DFT results

Crystal	Space group	Theory	Real dielectric function ε_1(633 nm)	Imaginary part of the dielectric constant at a wavelength of 633 nm
tetragonal Ca₂La₄O₂Sb₃	I4/mmm	r²SCAN+rVV10	5.8	3.6
La8Ir3Au3N	R-3m	r2SCAN	-2.5	8.5
tetragonal GeRu₂Si	P4/mmm	r2SCAN	5.7	15
orthorhombic CaCu₅Si₂	Immm	r2SCAN	-10	12
La3Rh4Ga4	C2/m	r2SCAN	-2.4	16
orthorhombic AsNiZr	Pnma	r2SCAN	5.7	20
Sc3RhCu2	P-3m1	r2SCAN	-2.8	7.8
rhombohedral BaGa₁₂Rh₆	R3̄m	r2SCAN	-0.53	20
Mg5Al2Sn	I4/mcm	r2SCAN	-21	24
La3Au2Ga9	Immm	r2SCAN	-2.6	29
orthorhombic Al₃Ca₄Cu	Pmm2	r2SCAN	-6.9	11
orthorhombic Ge₃Pt₂Sc₂	Cmcm	r2SCAN	7.1	24
tetragonal Ag₅Ga₃	P4̄m2	r2SCAN	-17	18
Hf2TiRh3	P-3m1	r2SCAN	-1.3	7.4
Y4MgGa3	P4/mmm	r2SCAN	-0.24	28
orthorhombic RhSi₂Sr	Cmcm	r2SCAN	-3.2	9.1
tetragonal BaGaRh	P4/nmm	r²SCAN+rVV10	0.48	15
cubic AuBiNi	F4̄3m	r2SCAN	-5.0	28
tetragonal C₂RhSr	P4₁	r2SCAN	5.1	7.8
orthorhombic AlCuGaMn	Pmmm	r2SCAN	-0.27	17
monoclinic Al₃Cu₂Sr₄	C2/m	r2SCAN	-7.4	12
monoclinic Ba₄Br₂GeSe	P2/m	r²SCAN+rVV10	5.2	3.3
Y3ZnC	Pnma	r2SCAN	3.0	15
tetragonal CoMoTiV	P4mm	r2SCAN	-3.7	35
orthorhombic AgIr₅Sc₆	Immm	r2SCAN	-6.6	12
Mg6RhAg	I4/mmm	r2SCAN	-11	18
orthorhombic Ga₅IrSc₃	Amm2	r2SCAN	5.8	22
orthorhombic zirconium digermanide	Cmcm	r2SCAN	7.0	28
La2RhCuAs2O2	P-4m2	r2SCAN	7.2	4.9
PdAu3In	Cmcm	r2SCAN	-10	9.5
hexagonal CePt₅	P6/mmm	r2SCAN	-7.5	27
Y2NiSe	Cmcm	r2SCAN	-1.6	11